Simulation summary

Ba$_2$Ga$_5$Ge$_3$ [Ibam] was studied in r2SCAN meta-GGA, where its calculated E$_g$ equals 0.00 eV.
Within HSE06 hybrid DFT, CuCrTe$_2$ [R3m] is found to have a calculated E$_g$ of 0.00 eV.
Rb$_2$KNb$_3$O$_9$ [P3m1] was studied in WC, where its calculated E$_g$ equals 2.68 eV.
Fr2BaCl4 [I4/mmm] (on the lattice of Fr2PbCl4) was studied in r2SCAN+SOC, where its calculated E$_g$ equals 5.14 eV.
iron(III) vanadate [Cmcm] was studied in GW (G0W0 from r2SCAN), where its calculated E$_g$ equals 2.99 eV. When FeVO4 (phase I, P-1) is measured, the band gap is 2.1 eV.
Within G0W0 with spin-orbit coupling, beta-tantalum oxide nitride [P2$_1$/c] is found to have a calculated E$_g$ of 3.06 eV. When TaON (P21/c) is measured, the band gap is 2.5 eV (approximate value).
Within HSE06 hybrid DFT, La$_3$Y$_3$Li$_3$Mg$_2$Al [Imm2] (at the lattice parameters of La$_3$Y$_3$Zn$_3$Mg$_2$Al) is found to have a calculated E$_g$ of 0.00 eV.
Within HSE06 hybrid DFT, LiAc$_2$PtO$_6$ [P2$_1$/c] is found to have a calculated E$_g$ of 0.63 eV.